r2SCAN predicts that V6Si5 (space group Ibam) has a dν/dP of the highest-wavenumber mode of 4.0 cm-1/GPa, a mode Grüneisen parameter γ(ω_max) of 1.41, a minimum mode Grüneisen parameter for frequencies at or above 50 cm-1 of -0.1 and a B_0 of 179 GPa.